First-principles data

compound & symmetry & method & result \\
\hline
TaMoIr10 & C2/m & PBEsol+DMFT & largest lasting moment of a d shell in the paramagnet 0.049 μB; largest instantaneous moment of a d shell 1.747 μB; mass enhancement of the quasiparticles 1.010 \\
MgMn$_{2}$Ge$_{4}$O$_{12}$ & C2 & r2SCAN+U & volume 12.0 Å³ per atom \\